When Bi1 Li1 O6 Si2 (R3, no. 146) is calculated with SOGGA, the unit-cell volume (hexagonal axes) is 272.5 Å³ and the number of atoms in the cell is 30. When Al1 Br4 Hg2 (P-1, no. 2) is calculated with r2SCAN+D4, the volume of the unit cell is 442.0 Å³, the number of formula units Z is 2 and the volume per atom is 31.57 Å³. We ran r2SCAN+D4 on S6 Sc2 Ta1 (P-31m, no. 162) and found that its unit cell volume is 191.5 Å³ and its number of atoms in the cell is 9. When Ge1 Ir2 Sn1 (Pmmn, no. 59) is calculated with r²SCAN, the unit cell volume (8 atoms) is 140.4 Å³ and the volume per atom is 17.55 Å³. We ran r²SCAN on La2 Y7 (P-31m, no. 162) and found that its unit-cell volume is 311.6 Å³ and its number of formula units Z is 1. We ran HSE on copper magnesium tin selenide (I-4, no. 82) and found that its cell volume V (Z = 2) is 388.8 Å³. When F6 N1 Na1 (Fm-3m, no. 225) is calculated with AM05, the cell volume (32 atoms) is 458.5 Å³. When Ag1 Cu1 I4 Na2 (P-42m, no. 111) is calculated with PET-MAD-S 1.6 (machine-learned potential), the volume of the conventional unit cell (Z = 1) is 293.0 Å³ and the volume per atom is 36.62 Å³.